DFT results

With GGA-PBEsol, we obtain for Pt6InSi (P4/mmm, tetragonal) a softest optical mode frequency at q = 0 (negative if unstable) of -29.17 cm^-1.